First-principles data

| Crystal | Space group | Case | Functional | Remark | Result |
|---|---|---|---|---|---|
| Np2CmO6 | #5 | - | r2SCAN+U | - | V/N 13.5 A^3/atom |
| FeTiO3 | #63 | - | r2SCAN+U | - | hole effective mass along the c axis 17 m_0; a-axis hole mass m_h,a 17 m_0 |
| Ag3Sn | #139 | (1 0 1) face, top layer a half layer of Ag, then Ag and Sn | r2SCAN | - | out-of-plane displacement of outer silver atoms (positive away from the slab centre) -0.46 Å |
| PbW2Re2O12 | #69 | - | r2SCAN | - | V/N 13.2 A^3/atom |
| CaCu6Sb4 | #174 | - | r2SCAN | - | EFG V_zz (Ca) -0.30 ×10²¹ V/m²; quadrupole asymmetry parameter for calcium 0.00; modulus of the calcium nuclear quadrupole coupling e²Qq/h 0.296 MHz; highest zero-field quadrupole resonance frequency of the Ca nuclei 0.063 MHz |
| SiAsTe3 | #148 | substitutional Se impurity at the Te site, in the growth that favours it most | r2SCAN+rVV10 with HSE06 band edges | - | formation energy in the 0 charge state with the Fermi level at the valence band maximum 0.33 eV; formation energy in the -2 charge state with the Fermi level at the valence band maximum 2.50 eV |
| KLa2MnO5 | #71 | spins parallel | AM05 | - | magnetic moment per atom 0.44 μ_B/atom |
| CoIr | #51 | - | r2SCAN | - | Co 3d partial density of states at the Fermi level per eV per Co atom 0.91; Ir 5d partial density of states at the Fermi level per eV per Ir atom 0.82 |
| Ag2Te4O11 | #2 | - | r2SCAN + SOC | The holes are so heavy that they may hop rather than move in bands, which the calculation assumes | electrical conductivity per relaxation time σ/τ of the undoped material at 900 K 0.00012 ×10¹⁸ per Ω m s |
| Hf6ZnGa2 | #189 | - | r2SCAN | - | absorptive part of the interband relative permittivity at 0.5 eV 37; absorptive part of the interband relative permittivity at 0.75 eV 23; absorptive part of the interband relative permittivity at 1 eV 18; absorptive part of the interband relative permittivity at 1.25 eV 18; absorptive part of the interband relative permittivity at 1.5 eV 19; absorptive part of the interband relative permittivity at 2 eV 24 |
| ZrFeCoGe2 | I-4m2 | - | r2SCAN | - | slope of ln(magnetic moment) vs. ln(volume) 0.80; hydrostatic bulk modulus 148 GPa |
| BiCu3S4 | #31 | - | r2SCAN | - | stiffness coefficient c11 100 GPa; stiffness coefficient c12 60.8 GPa; stiffness coefficient c13 60.3 GPa; stiffness coefficient c22 95.8 GPa; stiffness coefficient c23 59.2 GPa; stiffness coefficient c33 116 GPa |
| HfCoGa2 | #107 | - | r2SCAN | - | B_0 155 GPa |
| Tl2RhW3O12 | #12 | - | HSE06 | - | computed E_g (direct) 1.54 eV |
| MgGa2Br8 | #12 | - | r2SCAN+rVV10 | - | electron band mass 0.51 m_0 |
| 4H-SiC | P63mc | B on C's site next to Be on Si's site | HSE06 | B_C–Be_Si can rearrange into a lower defect | total magnetic moment in charge state -1 0 μB; total magnetic moment in charge state -2 1 μB; total magnetic moment in charge state -3 0 μB |